Crystal & Space group & System & Theory & Dopant's formation energy in mid-gap [eV] \\
\hline
PbSe2O5 & P21/c & As on Se's site & the study of a defect (r2SCAN+rVV10, against HSE06's band edges, with one trapped carrier's self-interaction removed) & 0.49 \\